inverse Heusler Fe$_{2}$CoSi | DFT (PBEsol) | Debye characteristic temperature from elastic data 552.5 K
SrZnOTe (space group P6$_{3}$mc, hexagonal) | DFT (PBEsol) | Debye characteristic temperature from elastic data 254.0 K
RuAl7 (space group P2/m) | DFT (PBEsol) | Debye characteristic temperature from elastic data 459.8 K
KGe$_{2}$H$_{3}$O$_{5}$ (space group P1, triclinic) | DFT (PBEsol) | Debye characteristic temperature from elastic data 298.3 K
In$_{4}$AlPSb$_{4}$ (space group Imm2, orthorhombic) | MACE-MPA-0 (machine-learned potential) | Debye characteristic temperature from elastic data 204.2 K
Li$_{2}$BaSrAs$_{2}$ (space group P$\bar{3}$m1, trigonal) | N12 | Debye characteristic temperature from elastic data 292.3 K
TiVN (space group P4/mmm, tetragonal) | DFT (PBEsol) | Debye characteristic temperature from elastic data 589.4 K
YRh$_{2}$Sn (space group I4/mmm, tetragonal) | HISS | Debye characteristic temperature from elastic data 354.1 K
Ti$_{2}$MoFe (space group P4/mmm, tetragonal) | DFT (r2SCAN) | Debye characteristic temperature from elastic data 416.4 K
In$_{4}$NP$_{2}$As (space group Pm, monoclinic) | GFN1-xTB (tight binding) | Debye characteristic temperature from elastic data 231.1 K
Hf$_{3}$WCo$_{2}$Ge$_{3}$ (space group Amm2, orthorhombic) | DFT (r2SCAN) | Debye characteristic temperature from elastic data 370.8 K
TlInCuCl$_{2}$Br$_{2}$ (space group Cmcm, orthorhombic) | PET-OMAD-S (machine-learned potential) | Debye characteristic temperature from elastic data 152.0 K
PdAu$_{3}$Al (space group C2/m, monoclinic) | DFT (PBEsol) | Debye characteristic temperature from elastic data 203.0 K
ScGa4AlN6 (space group P3m1) | DFT (PBEsol) | Debye characteristic temperature from elastic data 595.5 K
Nb$_{3}$MoRu$_{2}$ (space group Cmmm, orthorhombic) | DFT (PBEsol) | Debye characteristic temperature from elastic data 400.6 K
GaCuO$_{2}$ (space group C2/m, monoclinic) | DFT (r2SCAN) | Debye characteristic temperature from elastic data 484.3 K
YScAu (space group I4mm) | DFT (PBEsol) | Debye characteristic temperature from elastic data 206.4 K
Hf$_{3}$Bi$_{2}$Sb (space group Cmcm, orthorhombic) | DFT (PBEsol) | Debye characteristic temperature from elastic data 251.6 K
Hg2SnGeAs4 (space group I-42m) | DFT (PBEsol) | Debye characteristic temperature from elastic data 197.0 K
V$_{2}$AgGa (space group P2$_{1}$/m, monoclinic) | MACE-MPA-0 (machine-learned potential) | Debye characteristic temperature from elastic data 283.6 K
V$_{3}$AlN (space group Cmcm, orthorhombic) | DFT (PBEsol) | Debye characteristic temperature from elastic data 586.8 K
Ba$_{2}$PtCu (space group P2$_{1}$/m, monoclinic) | PET-OMAD-S (machine-learned potential) | Debye characteristic temperature from elastic data 155.0 K
BaZrTi$_{2}$O$_{7}$ (space group C2, monoclinic) | DFT (PBEsol) | Debye characteristic temperature from elastic data 393.2 K
In3Al2N3As2 (space group Cm) | PET-OMat-S (machine-learned potential) | Debye characteristic temperature from elastic data 355.3 K